First-principles data

According to hybrid DFT (HSE06), tetragonal PdAgSn4 (space group P4/mmm, No. 123) has an average DOS within approximately ±0.2 eV of the Fermi level of 0.367 states/eV per atom.
At the DFT (PBEsol) level, tetragonal ScTiPd6 (space group P4/mmm, No. 123) ((001) plane strained biaxially by +2%, remaining dimensions unchanged) (remark: doubtful) shows an average DOS within approximately ±0.2 eV of the Fermi level of 0.535 states/eV per atom.
At the DFT (PBEsol) level, A15 Ta3Sn shows an average DOS within approximately ±0.2 eV of the Fermi level of 1.213 states/eV per atom.
According to HISS, monoclinic VTiCN (space group P2/m, No. 10) has an average DOS within approximately ±0.2 eV of the Fermi level of 0.305 states/eV per atom.
According to WC, PtAg5 (space group P-62m) has an average DOS within approximately ±0.2 eV of the Fermi level of 0.322 states/eV per atom.
At the HISS level, monoclinic Sr2PdAg (space group P21/m, No. 11) shows an average DOS within approximately ±0.2 eV of the Fermi level of 0.409 states/eV per atom.
At the TM level, orthorhombic NbTiMo4 (space group Cmmm, No. 65) shows an average DOS within approximately ±0.2 eV of the Fermi level of 0.587 states/eV per atom.
According to DFT-LDA, RuAl3 (space group P4/nmm) has an average DOS within approximately ±0.2 eV of the Fermi level of 0.508 states/eV per atom.
According to DFT (r2SCAN), cubic PtAg3 (space group Pm-3m, No. 221) (shear strain of +3.6% between the [001] and [110] directions) has an average DOS within approximately ±0.2 eV of the Fermi level of 0.244 states/eV per atom, a mean Fermi velocity ⟨vF⟩ of 9.838 10⁵ m/s, an energy relative to the unstrained structure of 3.506 meV atom⁻¹ and a shearing stress (τ) of 2.034 GPa.
At the vdW-DF-cx level, monoclinic NbSn2S3Te2Se (space group Cm, No. 8) shows an average DOS within approximately ±0.2 eV of the Fermi level of 0.357 states/eV per atom.
At the DFT-LDA level, In3Te2 (space group R-3m) (at 1 GPa) shows an average DOS within approximately ±0.2 eV of the Fermi level of 0.344 states/eV per atom.
At the DFT-LDA level, Cu3Au-type TiPt3 shows an average DOS within approximately ±0.2 eV of the Fermi level of 0.436 states/eV per atom and a mean Fermi velocity ⟨vF⟩ of 2.600 10⁵ m/s.
According to PBEsol+SOC, rock-salt tin monophosphide (space group Fm-3m, No. 225) has an average DOS within approximately ±0.2 eV of the Fermi level of 0.321 states/eV per atom.
At the AM05 level, tetragonal VAu (space group P4/mmm, No. 123) (uniaxially strained by -3% along [001]) shows an average DOS within approximately ±0.2 eV of the Fermi level of 1.369 states/eV per atom and a mean Fermi velocity ⟨vF⟩ of 3.230 10⁵ m/s.
According to hybrid DFT (HSE06), rhombohedral USn (space group R-3m, No. 166) (uniaxially strained by +2.4% along [0001]) (remark: doubtful: it relaxed to a cell whose proportions differ from the given one's by over 8%) has an average DOS within approximately ±0.2 eV of the Fermi level of 0.580 states/eV per atom, a spin polarisation near the Fermi level of 6.31 %, a maximum local spin moment of 2.038 μB, an energy relative to the unstrained structure of 6.864 meV atom⁻¹ and a uniaxial stress σ (positive in tension) of 3.462 GPa.
At the DFT-LDA level, orthorhombic WAlO4 (space group Cmmm, No. 65) shows an average DOS within approximately ±0.2 eV of the Fermi level of 0.220 states/eV per atom.